compound & space group & case & theory & remark & result \\
\hline
TlInS2 (10-12) [P6_3/mmc] deposited on NaInS2 (10-14) [R-3m], fit 2 & - & - & r2SCAN+rVV10 & - & interface separation energy 0.434 J m⁻²; shortest interatomic distance across the interface 2.79 Å; interfacial dipole shift 0.250 eV \\
AgScS2 & P-3m1, #164 & F substituting for S (FS) & r2SCAN with HSE06 band edges & - & transition level (+1/-1) above Ev 1.75 eV; transition level (+1/-1) below Ec 0.19 eV \\
Ca8PdZn2 & C2/m & - & r2SCAN & - & ρ × λ (worst axis) 25.4 ×10⁻¹⁶ Ω m²; degree of transport spin polarisation -8 % \\
ScHfRhCu & F-43m, #216 & - & r2SCAN & - & Cu 3d PDOS per atom integrated over occupied states 9.7; centre of gravity of the occupied Cu 3d states with respect to the Fermi energy -3.51 eV \\
Y3LuO8 & Cm, #8 & - & r2SCAN+D3(BJ)-ATM & - & electron effective mass m* 1.34 mₑ \\
TaSb3O8 & Pc, #7 & - & r2SCAN & - & B0 91 GPa \\
Ti2ZrMoC4 & R3m & - & LDA & - & average DOS within approximately ±0.2 eV of the Fermi level 0.295 states/eV per atom \\
Pr3CuN3 & P4/mmm, #123 & - & r2SCAN+rVV10 & - & shear modulus G 78 GPa; elastic modulus 196 GPa \\
Ba2Fe2Ti4O13 & C2/m, #12 & at a temperature of 300 K & r2SCAN+U & - & lattice component of thermal conductivity (κl) 3.9 W/m-K; κ_lat without phonon-isotope scattering 3.9 W/m-K; lattice thermal conductivity at a grain size of 100 nm 2.9 W/m-K; lattice thermal diffusivity 1.5 mm²/s; volumetric heat capacity at constant volume 2.50 MJ/(m³ K); anharmonic linewidth/frequency (heat-capacity-weighted, %) 2.9 \\
P63/mmc Co(0001) on P41212 SiO2(101) & - & - & r2SCAN+rVV10 with HSE06 band edges & this method failed a lab check: a barrier's change between two metals on one substrate & n-type SBH 3.24 eV; p-type SBH 4.32 eV \\
Ni2GeTe & Pmmn, #59 & - & r2SCAN & - & average Bader volume of Ni 12.2 Å3; average Bader volume of Ge 16.3 Å3; average Bader volume of Te 22.9 Å3 \\
Re2C & P63/mmc & - & r2SCAN & - & average volume per atom 11.5 Å3/atom \\
MgLaNi2As2 & P-3m1, #164 & - & PBEsol & - & lowest optical phonon frequency at Γ (imaginary shown as negative) 102.3 cm^-1 \\
SrMg2Ag3 & Cmcm & - & r2SCAN & - & minimum magnesium–silver bond distance d_min 2.76 Å; Ag–Ag nearest-neighbor distance 2.78 Å; minimum strontium–silver bond distance d_min 3.34 Å \\
ZrTi3Zn & P-1 & - & r2SCAN & - & Zn–Zn nearest-neighbor distance 2.65 Å; Ti–Ti nearest-neighbor distance 2.67 Å; minimum zirconium–titanium bond distance d_min 2.88 Å \\
Pt2GeSi & P2_1/m, #11 & - & r2SCAN & - & Re(ε) at 633 nm 8.4; Im(ε) at 633 nm 16 \\